Simulation summary

When ZnCdCu2F8 [Cmme] is calculated with SevenNet-0 (machine-learned potential), the conventional cell volume is 577.7 Å³, the number of atoms in the cell is 48 and the volume per atom is 12.03 Å³.
We ran GGA-PBEsol on TaNbP2 [Pmm2] and found that its unit cell volume (8 atoms) is 124.1 Å³ and its volume per atom is 15.52 Å³.
When Pd5Pt [P-62m] is calculated with HSEsol, the unit cell volume (Z = 1) is 87.12 Å³ and the volume per atom is 14.52 Å³.
We ran r²SCAN on La2Pd3AgAl4 [P-4m2] and found that its cell volume (10 atoms) is 201.3 Å³ and its volume per atom is 20.13 Å³.
When La3Rh2AgIn3 [P-62m] is calculated with r²SCAN, the volume of the unit cell (Z = 1) is 215.9 Å³.
We ran r²SCAN on Ni2MnTe3 [P6_3/mmc] and found that its unit-cell volume (12 atoms) is 248.2 Å³ and its volume per atom is 20.68 Å³.
When Sn2Ge3Se2Te3 [R-3m] is calculated with PET-OMat-S (machine-learned potential), the unit-cell volume (hexagonal axes) is 822.2 Å³ and the number of formula units Z is 3.
We ran r²SCAN on ZnInAsSe [Pmn2_1] and found that its volume of the unit cell is 205.0 Å³ and its number of formula units Z is 2.